Simulation summary

scandium(III) selenide (Sc2Se3) (C2/m, #12) / r2SCAN / density 4.49 g/cm³ / energy above competing phases -98 meV/atom / cohesive energy 5.10 eV/atom [measured: Sc2Se3 (Fddd): cohesive energy 4.91 eV per atom (heats of formation); Sc2Se3 (Sc2S3 type, orthorhombic, Fddd): density 4.55 g/cm³ (298 K)]
IrLaSn2Zn (P4/nmm, #129) / r2SCAN / density 9.22 g/cm³ / energy above competing phases 15 meV/atom / cohesive energy 4.44 eV/atom / states at Fermi level 0.42 per eV per atom
C4GeTa5 (R-3m, #166), spin polarization neglected / r2SCAN / density 13.67 g/cm³ / cohesive energy 7.99 eV/atom / states at Fermi level 0.36 per eV per atom
Cs2Li2FeO4 (C2/m) / r2SCAN / density 4.59 g/cm³ / cohesive energy 3.97 eV/atom